Simulation summary

Formula & Space group & Case & Theory & Remark & Result \\
\hline
Be23Si5N22 & Pmm2 & - & r²SCAN & - & net magnetization 0.00 μ_B/atom \\
CsCl-type YbIn & - & - & r²SCAN & One compound that might be among its lowest competing phases, Yb28In11 (structure by analogy, space group Imm2, with 39 atoms in its primitive cell), went uncalculated, so the energy above the hull may be too low & distance to the convex hull 0.0 meV atom⁻¹ \\
ruthenium tetroxide & C2/c & +1% biaxial strain in the (001) plane & r2SCAN+D3(BJ) & doubtful & directionally averaged hole effective mass (harmonic mean) 2.567 m_0 \\
Rb₂OsO₂Cl₄ & I4/mmm & - & r²SCAN & - & band gap Eg neglecting spin-orbit coupling (r2SCAN) 1.94 eV \\